Calculated properties

Calculations on Li4WO5 in P-1 with DFT-HSE06 yield a net moment of 0.00 μB per atom. With DFT-PBE, we obtain for CrPdAs in P4/nmm, No. 129 a net moment of 1.01 μB per atom. Calculations on PbSnS2 in R3m, No. 160 with r2SCAN+rVV10 yield a net moment of 0.00 μB per atom. Calculations on KZrS2 in R-3m, No. 166 with DFT-PBE yield a net moment of 0.00 μB per atom. With DFT-r2SCAN, we obtain for WN2H in P3m1, No. 156 a net moment of 0.00 μB per atom. With r2SCAN+rVV10, we obtain for ThRu2Si2 in I4/mmm a net moment of 0.00 μB per atom. With r2SCAN+rVV10, we obtain for KThSe4 in Pmmm, No. 47 a net moment of 0.00 μB per atom. Calculations on Cs2Ni3S4 in Fmmm, No. 69 with DFT-PBE yield a net moment of 0.00 μB per atom. Calculations on WMo3Te6Se2 in P-6m2, No. 187 with r2SCAN+D4 yield a net moment of 0.00 μB per atom. Calculations on Li4MnGaAs3 in Pmmn, No. 59 with r2SCAN+rVV10 yield a net moment of 0.00 μB per atom. With DFT-r2SCAN, we obtain for VCuZn2Ga2 in C2/m a net moment of 0.38 μB per atom. Calculations on Cs3CoCl5 in I4/mcm with r2SCAN+U+rVV10 (remark: the magnetic order is undecided) yield a net moment of 0.33 μB per atom.